Simulation summary

When Cu3AsS2Se2 in Fmm2 is calculated with DFT (r2SCAN), the longest Se–X distance (X = first-shell neighbor) is 2.418 Å.

When CsCuSe in Cmcm (+1.2% uniaxial strain along [100]) is calculated with DFT (r2SCAN), the longest Se–X distance (X = first-shell neighbor) is 2.268 Å and the strain averaged over the two transverse directions is -0.294 %.